Calculated properties

NiSiTe (space group Pca21); r²SCAN + SOC (remark: The undoped crystal's own electrons and holes change the coefficient by 10 μV/K or more up to 10²¹ per cm³ at 300 K, up to 10²¹ at 600 K and up to 10²¹ at 900 K, and the second set's often at heavier doping and lower temperature too. Those values hang on the overlap, and on giving electrons and holes the same relaxation time. r2SCAN can close a real gap. HSE06 gives these bands no gap); undoped electrical conductivity over relaxation time along the a axis at 300 K: 53 ×10¹⁸ per Ω m s; undoped electrical conductivity over relaxation time along the a axis at 600 K: 58 ×10¹⁸ per Ω m s; undoped electrical conductivity over relaxation time along the a axis at 900 K: 64 ×10¹⁸ per Ω m s; ratio of b-axis electrical conductivity to relaxation time at 300 K without doping: 39 ×10¹⁸ per Ω m s; ratio of b-axis electrical conductivity to relaxation time at 600 K without doping: 44 ×10¹⁸ per Ω m s; ratio of b-axis electrical conductivity to relaxation time at 900 K without doping: 51 ×10¹⁸ per Ω m s
BaIrP (space group No. 198); r²SCAN + SOC (remark: The undoped crystal's own electrons and holes change the coefficient by 10 μV/K or more up to 10²¹ per cm³ at 300 K, up to 10²¹ at 600 K and up to 10²¹ at 900 K, and the second set's often at heavier doping and lower temperature too. Those values, of which some even have their sign reversed, hang on the overlap, and on giving electrons and holes the same relaxation time. r2SCAN can close a real gap. HSE06 gives these bands no gap); electrical conductivity per relaxation time σ/τ of the undoped material at 300 K: 98 ×10¹⁸ per Ω m s; electrical conductivity per relaxation time σ/τ of the undoped material at 600 K: 99 ×10¹⁸ per Ω m s; electrical conductivity per relaxation time σ/τ of the undoped material at 900 K: 100 ×10¹⁸ per Ω m s